Simulation summary

Crystal, Space group, Functional, Result
BiHgNa₂, P4/mmm, DFT (r2SCAN), unit cell volume (4 atoms) 104.3 Å³
GeIn₂Ni₃, P6/mmm, DFT (LDA), unit cell volume 92.23 Å³; number of formula units Z 1
Mg₄Sc₅Ti, P4/mmm, DFT (r2SCAN), unit cell volume 228.7 Å³; number of formula units Z 1
Hf₄Os₅P₃, Amm2, DFT (r2SCAN), unit cell volume (Z = 2) 384.5 Å³
CdTe₃Zn₂, I4̄m2, vdW-DF-C09, unit cell volume (Z = 2) 372.3 Å³
CuHf15O32, P1, PBE0, unit cell volume 534.2 Å³; number of atoms in the cell 48; volume per atom 11.13 Å³
ordered TiSi₀.₅Ge₀.₅N₂O, P1, MACE-MPA-0 (machine-learned potential), unit cell volume 151.8 Å³; number of atoms in the cell 10
BaAu2SiS4, I222, hybrid DFT (HSE06), unit cell volume 401.6 Å³; number of atoms in the cell 16
AsGa₃Sb₂, I4̄m2, DFT (LDA), unit cell volume (12 atoms) 309.8 Å³
Rb2NbF6, P-3m1, DFT-PBE, unit cell volume (9 atoms) 163.8 Å³
Ag₃Sb, P6̄m2, PET-OMAD-S (machine-learned potential), unit cell volume (Z = 1) 76.82 Å³
iron(III) antimonate, Cmmm, SevenNet-l3i5 (machine-learned potential), unit cell volume (Z = 2) 138.0 Å³
LaMnFeSi2, I-4m2, DFT-PBEsol, unit cell volume 161.8 Å³; number of atoms in the cell 10
Al₄Au₃GeLa₂, P4̄m2, r²SCAN+SOC, unit cell volume (10 atoms) 205.6 Å³
HfSSi, P4/nmm, DFT (r2SCAN), unit cell volume 99.78 Å³; number of atoms in the cell 6; volume per atom 16.63 Å³
FeO₃Tl, Pnma, r²SCAN+U, unit cell volume 228.8 Å³; number of atoms in the cell 20; volume per atom 11.44 Å³
CaCd₄Ho, P6/mmm, DFT (r2SCAN), unit cell volume (Z = 1) 150.5 Å³; volume per atom 25.08 Å³
CdO, P63mc, DFT (r2SCAN), unit cell volume (8 atoms) 132.1 Å³
Co₃CuGe₄, Pm, DFT (r2SCAN), unit cell volume (8 atoms) 106.6 Å³
BaSrHfTiO6, P4/nmm, DFT-PBE, unit cell volume 273.0 Å³; number of formula units Z 2
AlGaN₃Sc, P6₃mc, PET-MAD-S 1.6 (machine-learned potential), unit cell volume (Z = 2) 144.5 Å³; volume per atom 12.04 Å³
arsenolite (arsenic(III) oxide), -, DFT (LDA), unit cell volume 1181 Å³; number of atoms in the cell 80
Ca2Mn2As2N, I4/mmm, DFT (r2SCAN), unit cell volume 254.9 Å³; number of formula units Z 2
Ca2LaRu2O7, Cmc21, r²SCAN+rVV10, unit cell volume (Z = 4) 599.5 Å³; volume per atom 12.49 Å³
Al₃Hf₂Ru, R3̄m, LAK, unit cell volume (hexagonal axes) 306.0 Å³; number of formula units Z 3; volume per atom 17.00 Å³
Ba₃OSi, Imma, DFT (r2SCAN), unit cell volume 616.3 Å³; number of atoms in the cell 20
CdSe₄SnZn, I4̄, r²SCAN+rVV10, unit cell volume (14 atoms) 374.9 Å³; volume per atom 26.78 Å³
Br₅ClF₆Ti₃, C2, r²SCAN+D3(BJ)-ATM, unit cell volume 723.7 Å³; number of atoms in the cell 30
B₂NP, P3m1, hybrid DFT (HSE06), unit cell volume 34.64 Å³; number of formula units Z 1
AlGeKO₄, I4̄, PBEsol+D3(BJ), unit cell volume (14 atoms) 220.3 Å³
Pt₆Rh₅V, Immm, DFT (r2SCAN), unit cell volume (Z = 2) 345.8 Å³
Bi₂Pb₂Se₅, P3̄m1, r²SCAN+rVV10, unit cell volume 260.6 Å³; number of formula units Z 1